First-principles data

rhombohedral La8As4PS3 in R-3m, #166 by r²SCAN → total e–ph coupling constant 0.23, share of the total EPC constant due to the three lowest-frequency phonon branches 3 %, critical temperature for superconductivity 0.00 K, anisotropic Tc 0.00 K, γ (with electron-phonon mass enhancement) 15 mJ/(K² mol of formula units), total DOS at the Fermi level (both spins) 0.33 per eV per atom
hexagonal Ca2PtGe3 in P6/mmm, #191 by PBEsol + SOC → total e–ph coupling constant 0.30, share of the total EPC constant due to the three lowest-frequency phonon branches 19 %, critical temperature for superconductivity 0.00 K, anisotropic Tc 0.00 K, γ (with electron-phonon mass enhancement) 4.3 mJ/(K² mol of formula units), total DOS at the Fermi level (both spins) 0.23 per eV per atom